Computed values

Crystal  Space group  System  Theory  Remark  Result
orthorhombic Sc₂HfS₅  Cmcm  electrons  r²SCAN + spin-orbit coupling  -  maximum S²σ/τ at room temperature for abs(S) ≥ 100 μV/K 7.4 ×10¹⁰ W/(m K² s)
hexagonal NaSnP  P6₃mc  electrons  HSE06 + spin-orbit coupling  -  peak thermoelectric power factor per relaxation time at room temperature 14 ×10¹⁰ W/(m K² s); peak thermoelectric power factor per relaxation time at 600 K 39 ×10¹⁰ W/(m K² s); peak thermoelectric power factor per relaxation time at 900 K 65 ×10¹⁰ W/(m K² s)
orthorhombic Al₂HfO₅  Cmcm  electrons  HSE06 + spin-orbit coupling  -  peak thermoelectric power factor per relaxation time at room temperature 11 ×10¹⁰ W/(m K² s); peak thermoelectric power factor per relaxation time at 600 K 26 ×10¹⁰ W/(m K² s); peak thermoelectric power factor per relaxation time at 900 K 39 ×10¹⁰ W/(m K² s)
tetragonal thallium monoselenide  I4/mcm  electrons  HSE06 + spin-orbit coupling  -  maximum S²σ/τ at room temperature for abs(S) ≥ 100 μV/K 7.9 ×10¹⁰ W/(m K² s); maximum S²σ/τ at 600 K for abs(S) ≥ 100 μV/K 25 ×10¹⁰ W/(m K² s)
K3ZnH5  I4/mcm  holes  r²SCAN + spin-orbit coupling  -  peak thermoelectric power factor per relaxation time at room temperature 6.3 ×10¹⁰ W/(m K² s); peak thermoelectric power factor per relaxation time at 600 K 11 ×10¹⁰ W/(m K² s); peak thermoelectric power factor per relaxation time at 900 K 12 ×10¹⁰ W/(m K² s)
sulvanite copper niobium sulfide  P4̄3m  electrons  HSE06 + spin-orbit coupling  -  peak thermoelectric power factor per relaxation time at room temperature 14 ×10¹⁰ W/(m K² s); peak thermoelectric power factor per relaxation time at 600 K 34 ×10¹⁰ W/(m K² s); peak thermoelectric power factor per relaxation time at 900 K 45 ×10¹⁰ W/(m K² s)
tetragonal Zn₂SnGeAs₄  I4̄  electrons  HSE06 + spin-orbit coupling  -  maximum S²σ/τ at room temperature for abs(S) ≥ 100 μV/K 0.88 ×10¹⁰ W/(m K² s)
trigonal sodium hexachlororhodate  P3̄1c  holes  HSE06 + spin-orbit coupling  The holes are so heavy that they may hop rather than move in bands, which the calculation assumes  peak thermoelectric power factor per relaxation time at room temperature 4.9 ×10¹⁰ W/(m K² s); peak thermoelectric power factor per relaxation time at 600 K 4.5 ×10¹⁰ W/(m K² s); peak thermoelectric power factor per relaxation time at 900 K 4.7 ×10¹⁰ W/(m K² s)